Simulation summary

In5P3Te3 in Pmm2, (010)-oriented surface | r²SCAN | adsorption energy of whole H2 in r2SCAN: -0.07 eV
Sn3Cd2Ba3 in Cmcm, (010)-oriented surface | r²SCAN | adsorption energy of whole H2 in r2SCAN: -0.07 eV